Calculated properties

Compound & Symmetry & Functional & Remark & Result \\
\hline
MnMoO$_4$ & F$\bar{4}$3m, #216 & r2SCAN & - & magnetic moment 0.00 μB/formula unit \\
Cs2MgTe2 & P-4m2 & r²SCAN+rVV10 & - & total magnetic moment per formula unit 0.00 Bohr magnetons \\
ReRh2Ir & P3m1 & r2SCAN & - & net moment 0.00 μB/formula unit \\
L12 MnNi$_3$ & - & PBE & - & net magnetisation 4.88 μB per formula unit \\
BaHf(BO$_3$)$_2$ & R$\bar{3}$, #148 & r2SCAN & - & magnetic moment 0.00 μB per formula unit \\
orthoferrite SmFeO$_3$ & Pnma, #62 & r2SCAN & in its own antiferromagnetic order; 4f moments left out & magnetic moment 0.00 μB/formula unit \\
beta-Be$_3$N$_2$ & - & r²SCANh & - & net moment 0.00 μB/formula unit \\
CrSb & Cmcm & PBEsol & another spin order may be lower & net magnetic moment 2.61 μB per formula unit \\
CuP$_2$Se & C2/m, #12 & r2SCAN & - & total magnetic moment 0.00 μB/formula unit \\
La$_4$Fe$_3$O$_{12}$ & R$\bar{3}$, #148 & r2SCAN & - & total spin moment 0.00 μB per formula unit \\
Zr$_3$VS$_8$ & P2/m, #10 & LDA (VWN) & another spin order may be lower & magnetic moment 1.01 μB per formula unit \\
Nb$_2$VSnO$_8$ & Imm2, #44 & LDA & another spin order may be lower & magnetic moment 2.23 μB per formula unit \\
HfNF & Fdd2, #43 & r2SCAN & - & magnetic moment 0.00 μB/formula unit \\
Be3As2 & I-42d & r²SCANh & - & magnetic moment 0.00 μB per formula unit \\
CoPd & P$\bar{3}$m1, #164 & LAK & - & net moment per formula unit 2.32 μB \\
ZnCr$_2$TeSe$_3$ & R$\bar{3}$m, #166 & PBEsol & - & total magnetic moment per formula unit 5.98 Bohr magnetons \\